{"compound": "MgCuP", "space_group": "Pnma", "method": "PBEsol", "unit-cell volume (12 atoms) [Å³]": 173.6}
{"compound": "TiPtS2Se2", "space_group": "P-3m1", "method": "PBE+D3(BJ)", "unit-cell volume (6 atoms) [Å³]": 115.0}
{"compound": "Hf2TiVTa4Ge4", "space_group": "Amm2", "method": "PBEsol", "unit-cell volume (Z = 2) [Å³]": 411.3, "volume per atom [Å³]": 17.14}
{"compound": "GaAl2BAs4", "space_group": "Amm2", "method": "GFN1-xTB (tight binding)", "unit-cell volume (Z = 2) [Å³]": 319.6}
{"compound": "SiSn", "space_group": "P3m1", "method": "GFN1-xTB (tight binding)", "unit-cell volume (20 atoms) [Å³]": 550.5}
{"compound": "In6N5P", "space_group": "P3m1", "method": "PET-OMAD-S (machine-learned potential)", "unit-cell volume (12 atoms) [Å³]": 202.8, "volume per atom [Å³]": 16.90}
{"compound": "CaIrSn3", "space_group": "I4mm", "method": "r²SCAN+SOC", "unit-cell volume (Z = 2) [Å³]": 251.4, "volume per atom [Å³]": 25.14}
{"compound": "Cu2ZnAsS4", "space_group": "I-42m", "method": "r²SCAN", "unit-cell volume [Å³]": 308.6, "number of atoms in the cell": 16}